Calculated properties

KOsOBr4 (space group C2/m, No. 12), isolated sheet, 1 monolayer by r2SCAN+rVV10 -> cleaving energy 0.26 J/m2
LiO2Cl (space group P42/ncm, No. 138), isolated sheet, N = 3 layers by r2SCAN+D3(BJ) -> cleaving energy 0.35 J/m2
ZrS2I2 (space group C2/m, No. 12), isolated sheet, 1 monolayer by HSE06+D3 -> cleaving energy 0.14 J/m2
chromium disulfide (space group R3m, No. 160), isolated sheet, N = 3 layers by LDA -> cleaving energy 0.19 J/m2
platinum diselenide (space group R-3m, No. 166), isolated sheet, 1 monolayer by rev-vdW-DF2 -> cleaving energy 0.30 J/m2
CrSCl (space group P3m1), sheet, 3 layers by rVV10 -> cleaving energy 0.38 J/m2
InSnCrF6 (space group P3), sheet, 1 layer by r2SCAN+rVV10 (remark: doubtful) -> cleaving energy 0.38 J/m2
InGaSSe2 (space group R3m, No. 160), isolated sheet, 1 monolayer by r2SCAN+D3(BJ) -> cleaving energy 0.34 J/m2
Ag2TeI6 (space group P-31m, No. 162), isolated sheet, N = 2 layers by PET-OMat-S+D3(BJ) (machine-learned potential) -> cleaving energy 0.23 J/m2
BiSb2GaTe6 (space group Cm), sheet, 1 layer by r2SCAN+D3(BJ)-ATM -> cleaving energy 0.26 J/m2
Ni2TeSe3 (space group R-3m, No. 166), isolated sheet, N = 2 layers by optPBE-vdW -> cleaving energy 0.43 J/m2
In3GaSe3S (space group Pmc21, No. 26), isolated sheet, 1 monolayer by HSE06+D3 -> cleaving energy 0.19 J/m2
Mo2SSe2Te (space group Cm, No. 8), isolated sheet, 1 monolayer by r2SCAN+D3(BJ) -> cleaving energy 0.42 J/m2
TeAsCl (space group P63mc, No. 186), isolated sheet, N = 2 layers by r2SCAN+D3(BJ) -> cleaving energy 0.54 J/m2
CdHgAsBr (space group Pmma), sheet, 2 layers by r2SCAN+D3(BJ) -> cleaving energy 0.40 J/m2
GeP (space group R3m), sheet, 3 layers by rVV10 -> cleaving energy 0.41 J/m2